compound	symmetry	theory	remark	result
V2O5	#11	r2SCAN+rVV10	-	volume of the conventional unit cell (56 atoms) 705.6 Å³; volume per atom 12.60 Å³
MoB	I41/amd	SevenNet-0 (machine-learned potential)	-	volume of the conventional unit cell 167.8 Å³; number of atoms in the cell 16
Ti3AuAl2	P4/mmm	r2SCAN meta-GGA	-	volume of the conventional unit cell 98.28 Å³; number of formula units Z 1; volume per atom 16.38 Å³
Pd5Ag3	Cmmm	AM05	-	volume of the conventional unit cell 243.4 Å³; number of atoms in the cell 16; volume per atom 15.21 Å³
β-HgS	#216	Stillinger-Weber (force field)	-	volume of the conventional unit cell (Z = 4) 201.0 Å³
Y7ScO12	#15	r2SCAN meta-GGA	-	volume of the conventional unit cell 1162 Å³; number of atoms in the cell 80; volume per atom 14.53 Å³
Al5As3S3	#8	r2SCAN+rVV10	-	volume of the conventional unit cell (Z = 2) 495.7 Å³
CaCu2F12	P-4m2	r2SCAN+rVV10	-	volume of the conventional unit cell (Z = 1) 196.6 Å³
Al2PBi	#166	r2SCAN meta-GGA	-	volume of the conventional unit cell (hexagonal axes) 248.6 Å³; number of atoms in the cell 12
Zn2PBr	#115	PET-OMAD-S (machine-learned potential)	-	volume of the conventional unit cell (4 atoms) 90.96 Å³
Pt2MgGa	P4/mmm	LAK	-	volume of the conventional unit cell (Z = 1) 62.18 Å³
K4CaI6	#167	r2SCAN+rVV10	-	volume of the conventional unit cell (hexagonal axes, Z = 6) 2736 Å³
BaSrN2Cl	#2	PET-OMAD-S (machine-learned potential)	-	volume of the conventional unit cell 209.4 Å³; number of formula units Z 2; volume per atom 20.94 Å³
Y6GaTe5	#12	r2SCAN+D3(BJ)-ATM	-	volume of the conventional unit cell (Z = 2) 687.6 Å³
AgSbF2Br2	#31	PBE+D3(BJ)	-	volume of the conventional unit cell 260.4 Å³; number of atoms in the cell 12; volume per atom 21.70 Å³
TiRuO3	R3c	r2SCAN meta-GGA	-	volume of the conventional unit cell (hexagonal axes, 30 atoms) 308.2 Å³
B2 NiGa	#221	DFT-LDA	-	volume of the conventional unit cell 23.09 Å³; number of formula units Z 1
GeSiO4	#31	MACE-MPA-0 (machine-learned potential)	-	volume of the conventional unit cell 106.6 Å³; number of formula units Z 2
C9H3Cl2NO2S	C2/c	PET-OMAD-S+D3(BJ) (machine-learned potential)	-	volume of the conventional unit cell (Z = 8) 1801 Å³
3R-MoTe2	-	r2SCAN+rVV10	-	volume of the conventional unit cell (hexagonal axes) 233.3 Å³; number of atoms in the cell 9
Ti6In2O	#225	HSE06 hybrid DFT	-	volume of the conventional unit cell (36 atoms) 572.6 Å³
Pt4Zn6LiAu	I4/mmm	r2SCAN meta-GGA	-	volume of the conventional unit cell 343.8 Å³; number of atoms in the cell 24
SrPt3B	P4mm	GGA-PBEsol	-	volume of the conventional unit cell 80.78 Å³; number of atoms in the cell 5
SiPtGe	#62	GGA-PBEsol	-	volume of the conventional unit cell (Z = 4) 206.9 Å³; volume per atom 17.24 Å³
InTa2S4	#44	r2SCAN+rVV10	-	volume of the conventional unit cell (Z = 2) 303.9 Å³
Ba3MgTe4	#62	r2SCAN meta-GGA	-	volume of the conventional unit cell 1275 Å³; number of atoms in the cell 32
Pt2PbGa2	#194	GGA-PBEsol	-	volume of the conventional unit cell 191.4 Å³; number of atoms in the cell 10
MoFeGa	#107	GGA-PBEsol	doubtful	volume of the conventional unit cell (Z = 2) 77.74 Å³
MgCd2GeO4	Amm2	GGA-PBE	-	volume of the conventional unit cell (Z = 2) 229.9 Å³
Ru2CoAl4	#166	GGA-PBEsol	-	volume of the conventional unit cell (hexagonal axes) 294.9 Å³; number of atoms in the cell 21
RbNaHgF6	#149	r2SCAN meta-GGA	-	volume of the conventional unit cell (Z = 1) 174.2 Å³; volume per atom 19.35 Å³
MnHf3Te4	#164	r2SCAN+rVV10	-	volume of the conventional unit cell (Z = 1) 222.1 Å³